Computed values

At the r2SCAN+SOC level, p-type transport in C$_{12}$H$_{12}$F$_{4}$O$_{8}$Zn (space group P$\bar{1}$) (remark: The holes are so heavy that they may hop rather than move in bands, which the calculation assumes) shows a max. power factor/τ (T = 300 K) of 1.4 ×10¹⁰ W/(m K² s), a max. power factor/τ (T = 600 K) of 1.1 ×10¹⁰ W/(m K² s) and a max. power factor/τ (T = 900 K) of 2.1 ×10¹⁰ W/(m K² s).
At the r2SCAN+U level, CoMnO$_{2}$(BO$_{3}$) (space group P2$_{1}$/c) shows a net magnetic moment μ of 0.38 μB/atom.
At the DFT-r2SCAN level, a (102) slab of AlAs2AuLi2 (space group I-42d, No. 122) shows a specific surface energy of 0.57 J/m2.
At the DFT-PBEsol level, Sr$_{2}$FeCuO$_{6}$ (space group R$\bar{3}$) shows a volumetric mass density of 5.893 g/cm³, a mean distance to the closest neighbouring atom of 2.015 Å, a unit-cell parameter a of 5.385 Å, a cell length c of 13.15 Å and a mean bond length between the Cu site and its 6 nearest neighbours of 1.952 Å.